Calculated properties

| Formula | Symmetry | Case | Method | Remark | Result |
|---|---|---|---|---|---|
| CaCdI4 | C2/m | sheet, 1 layer | r2SCAN+D3(BJ) | - | cleavage energy 0.18 J m⁻² |
| B₃P₂As | No. 156 | - | HSE | - | average electron effective mass 0.30 m_0 |
| Y₂In₂S | No. 166 | - | SevenNet-l3i5 (machine-learned potential) | - | lowest zone-centre optic mode frequency (negative when imaginary) 38.76 cm-1 |
| Ruddlesden–Popper Sr₃Ru₂O₇ | No. 139 | -1.6% (001) biaxial strain | GGA-PBEsol | - | magnetic moment 0.14 μB/atom |
| MnP-type PdSi | - | +2.25% axial strain in the [010] direction | GGA-PBEsol | - | N(E) within ~0.2 eV of EF 0.224 states/eV per atom; ΔE vs. the undeformed cell 2.090 meV/atom; uniaxial stress (+ tensile, − compressive) 2.179 GPa |
| Cu₂Mg₃(AsO₄)₃ | No. 15 | - | HSE | - | calculated energy band gap 2.50 eV |
| Mg(NH₃)₂Cl₂ | No. 12 | aluminum substitutional on magnesium (Al_Mg), μi fixed by the host's decomposition phases | r2SCAN+rVV10 with HSE06 band edges | The perfect crystal gains by a distortion that a defect or a carrier set off in another calculation, so it is probably unstable at 0 K, and these numbers are for the undistorted form | formation energy at the VBM for charge state +1 -2.44 eV; formation energy at the VBM for charge state -1 8.89 eV |
| Mg4CuZn | I422 | - | DFT-LDA | doubtful | N(E) within ~0.2 eV of EF 0.294 states/eV per atom |